MACE-MPA-0 (machine-learned potential) gives Ca3MgSe4 (space group Imm2) a unit cell volume (Z = 2) of 489.1 Å³.
rev-vdW-DF2 gives CoWS2Se2 (space group P-3m1) a unit cell volume (Z = 1) of 104.4 Å³.